Calculated properties

Calculations on Rb2TeO3 [C2/m] with SevenNet-l3i5 (machine-learned potential) yield a volume of the unit cell (Z = 4) of 596.4 Å³.
Calculations on silicon(IV) oxide [I41/amd, No. 141] with non-SCC DFTB (tight binding) yield a volume of the unit cell of 98.16 Å³ and a number of atoms in the cell of 12.
With r2SCAN+D3(BJ), we obtain for Y3H3I2ClBr3 [Cm, No. 8] a volume of the unit cell (24 atoms) of 567.5 Å³.
Calculations on Na8Al3InPb4 [P-6m2, No. 187] with PBE yield a volume of the unit cell of 473.6 Å³ and a number of atoms in the cell of 16.